First-principles data

We ran DFT-r2SCAN on Al2GaN3 in Cm and found that its stiffness matrix element C44 is 123 GPa, its stiffness matrix element C55 is 136 GPa, its stiffness matrix element C66 is 117 GPa, its stiffness matrix element C15 is -19.3 GPa, its stiffness matrix element C25 is 15.8 GPa and its stiffness matrix element C35 is 14.6 GPa.